crystal  space group  functional  relative energy of the ZrBeSi-type form [meV per atom]
LiSiB  F-43m  DFT (r2SCAN)  56